Hf3GeSi in No. 65 was studied in r2SCAN, where its formation enthalpy equals -0.80 eV/atom.
Within HSE06 + SOC, hole carriers in brownmillerite Sr2In2O5 is found to have a thermopower at 900 K for a doping level of 1e+18 cm⁻³ of 624 μV K⁻¹, a thermopower at 900 K for a doping level of 1e+19 cm⁻³ of 426 μV K⁻¹, a thermopower at 900 K for a doping level of 1e+20 cm⁻³ of 228 μV K⁻¹ and a thermopower at 900 K for a doping level of 1e+21 cm⁻³ of 51 μV K⁻¹.
Within HSE12s, the point defect Sr_La in LaRuGeSi2 in No. 107 (1 in 9) is found to have a DOS near E_F (about ±0.4 eV) of 0.305 states/eV per atom.
Sc3Ga in No. 221 was studied in r2SCAN (remark: doubtful: two programs disagree under PBEsol), where its electron-phonon coupling parameter equals 1.063.
Within HSE06+D3(BJ), C14H12F12I2N2 in No. 2 (at 2 GPa) is found to have a calculated smallest direct gap of 5.199 eV.
Within SevenNet-0 (machine-learned potential), CaPdF6 in No. 225 is found to have a bulk modulus K of 54 GPa.
Within r2SCAN + SOC, TiVCrMn in No. 99 is found to have a magnetic polarization J (spin only) of 0.43 T.
HgGeS in No. 156 was studied in r2SCAN+rVV10, where its effective hole mass parallel to the ab plane equals 4.4 m₀ and its hole effective mass along the c axis equals 0.15 m₀.
CuAuZn3 in No. 63 was studied in r2SCAN, where its D(E_F) equals 0.23 per eV per atom.
Within r2SCAN, Nb6GaGe in No. 200 is found to have a C_abs/V of a small sphere in water (400–700 nm) of 11 μm²/μm³ and a C_abs/V of a small sphere in water (700–1350 nm) of 4.4 μm²/μm³.
yttrium orthovanadate in No. 125 was studied in r2SCAN, where its electron effective mass in the ab plane equals 1.7 m₀ and its conduction-band effective mass along c equals 1.2 m₀.
BaBPO5 in P3121 was studied in r2SCAN, where its O 2p electron count per atom (filled states) equals 5.1 and its DOS-weighted average of E − E_VBM over occupied O 2p states equals -3.08 eV.
HfCuZn in No. 71 was studied in r2SCAN, where its shortest Cu–Zn distance equals 2.47 angstrom and its shortest Hf–Cu distance equals 2.87 angstrom.
CaCuVTe3 in P21/m was studied in r2SCAN+rVV10, where its Ca 3d projected DOS at the Fermi level (states/eV per Ca atom) equals 0.092, its Cu 3d projected DOS at the Fermi level (states/eV per Cu atom) equals 0.18, its V 3d projected DOS at the Fermi level (states/eV per V atom) equals 1.55, its Te 5s projected DOS at the Fermi level (states/eV per Te atom) equals 0.006 and its Te 5p projected DOS at the Fermi level (states/eV per Te atom) equals 0.32.
Within r2SCAN+rVV10, FeSb2Se4 in C2/m is found to have a formation enthalpy of -0.28 eV/atom.
Ta4Mo3 in No. 12 (-1% biaxial strain in the (001) plane) was studied in MACE-MPA-0 (machine-learned potential), where its ΔE vs. the undeformed cell equals 4.492 meV per atom and its mean in-plane normal stress in the tension-positive convention equals -4.323 GPa.
NdFe6Ga6 in No. 71 was studied in PBEsol+DMFT at 600 K with a fixed double counting (remark: 4f levels left out; 4f moments left out), where its spectral weight on magnetic ions normalised to the total at the poorer edge of the DMFT energy gap, assigned 0 if there is no gap or a broad band sets it equals 0.00 % and its average long-lived magnetic moment of the Fe atoms from DMFT equals 1.60 μB.
Within r2SCAN+U, TlCo(SO4)2 in No. 12 is found to have an EFG tensor eigenvalue V_zz for S of -2.58 ×10²¹ V/m², a (V_xx − V_yy)/V_zz at the S site of 0.08, an abs(C_Q) for S of 4.33 MHz and a maximum sulfur nuclear quadrupole resonance (NQR) frequency of 2.17 MHz.
Within r2SCAN, Ba2Y2Ge4O13 in No. 15 is found to have a Ba 5p electron count per atom (filled states) of 5.9, a DOS-weighted average of E − E_VBM over occupied Ba 5p states of -10.04 eV, an Y 4d electron count per atom (filled states) of 1.1, a DOS-weighted average of E − E_VBM over occupied Y 4d states of -2.37 eV, a Ge 4s electron count per atom (filled states) of 0.5 and a DOS-weighted average of E − E_VBM over occupied Ge 4s states of -6.63 eV.
Within r2SCAN, Hf4NiN2 in No. 63 is found to have a reflectivity at 450 nm of 41 %, a reflectivity at 550 nm of 43 %, a reflectivity at 633 nm of 45 % and a reflectivity at 650 nm of 46 %.
Within BLYP, Rb2PbZnF6 in No. 225 is found to have a calculated band gap of 3.95 eV.
Within PBE0, the C_O–Ta_Zr pair in monoclinic zirconia is found to have a metastable charge-state transition level (+1/+2) referenced to the VBM of 3.11 eV.
nickel in No. 139 was studied in r2SCAN, where its formation enthalpy equals 0.09 eV/atom.
Within r2SCAN, Ba3CaRu2O9 in No. 164 is found to have a u_rms,∥c(O, 298 K) of 0.090 angstrom and a √⟨u_⊥c²⟩ of O at 298 K of 0.089 angstrom.